## VTaHf2Ge2 (Immm)
r2SCAN meta-GGA results
remark: metallic, and in good metals electrons carry most of the heat
bulk over shear modulus: 1.97
longitudinal sound speed: 4.87 km/s
transverse sound speed: 2.68 km/s
mean sound speed: 2.99 km/s
Debye temperature: 344 K
minimum lattice thermal conductivity: 0.85 W/(m K)

## Ir12FeCr3 (P4/mmm)
r2SCAN meta-GGA results
remark: metallic, and in good metals electrons carry most of the heat
bulk over shear modulus: 1.54
longitudinal sound speed: 5.52 km/s
transverse sound speed: 3.26 km/s
mean sound speed: 3.61 km/s
Debye temperature: 448 K
minimum lattice thermal conductivity: 1.2 W/(m K)

## Ba2HfF8 (Pnma)
r2SCAN meta-GGA results
bulk over shear modulus: 2.02
longitudinal sound speed: 3.89 km/s
transverse sound speed: 2.12 km/s
mean sound speed: 2.37 km/s
Debye temperature: 288 K
minimum lattice thermal conductivity: 0.76 W/(m K)

## Ga5CuS8 (C2)
r2SCAN meta-GGA results
bulk over shear modulus: 1.62
longitudinal sound speed: 4.97 km/s
transverse sound speed: 2.89 km/s
mean sound speed: 3.21 km/s
Debye temperature: 348 K
minimum lattice thermal conductivity: 0.79 W/(m K)

## BCl3 (P63/m)
r²SCAN+rVV10 results
bulk over shear modulus: 1.58
longitudinal sound speed: 2.76 km/s
transverse sound speed: 1.62 km/s
mean sound speed: 1.79 km/s
Debye temperature: 183 K
minimum lattice thermal conductivity: 0.39 W/(m K)

## YPt3Si (P4mm)
r2SCAN meta-GGA results
remark: metallic, and in good metals electrons carry most of the heat
bulk over shear modulus: 2.38
longitudinal sound speed: 4.54 km/s
transverse sound speed: 2.36 km/s
mean sound speed: 2.64 km/s
Debye temperature: 302 K
minimum lattice thermal conductivity: 0.76 W/(m K)

## BiBaO2F (P21/m)
r2SCAN meta-GGA results
bulk over shear modulus: 2.19
longitudinal sound speed: 3.01 km/s
transverse sound speed: 1.61 km/s
mean sound speed: 1.79 km/s
Debye temperature: 191 K
minimum lattice thermal conductivity: 0.44 W/(m K)

## In4IrNiSr2 (Amm2)
r2SCAN meta-GGA results
remark: metallic, and in good metals electrons carry most of the heat
bulk over shear modulus: 1.88
longitudinal sound speed: 3.53 km/s
transverse sound speed: 1.97 km/s
mean sound speed: 2.19 km/s
Debye temperature: 227 K
minimum lattice thermal conductivity: 0.50 W/(m K)